Simulation summary

Task: estimate the r2SCAN+rVV10 with HSE06 band edges result for I4/mmm MoSi2 (110) on top of F-43m GaAs (110) (remark: this method failed a lab check: a barrier's change between two metals on one substrate).
Answer: electron barrier 0.88 eV and hole barrier 0.42 eV

Q: What does r2SCAN+rVV10 give for LiGa6Si in R-3m (temperature: 300)?
A: The lattice thermal conductivity in its best direction at 300 K by the Boltzmann equation in r2SCAN is 3.52 W/(m K), the mean lattice thermal conductivity with one isotope of each element at 300 K by the Boltzmann equation in r2SCAN is 3.24 W/(m K), the share of the heat-carrying phonons' scattering that is by four-phonon collisions at 300 K by the Boltzmann equation in r2SCAN is 12.5 %, the free path beyond which half of the heat is carried at 300 K by the Boltzmann equation in r2SCAN is 111.7 nm, the lattice thermal conductivity along a at 300 K by the Boltzmann equation in r2SCAN is 3.08 W/(m K) and the lattice thermal conductivity along b at 300 K by the Boltzmann equation in r2SCAN is 3.08 W/(m K).

Task: estimate the r2SCAN, from the optical spectrum result for FeCoB in Fmmm.
Answer: plasma energy of the free electrons 4.56 eV

Task: estimate the r2SCAN+rVV10 result for Fr2NaMnAs2 in Ibam.
Answer: net magnetic moment 0.67 μB per atom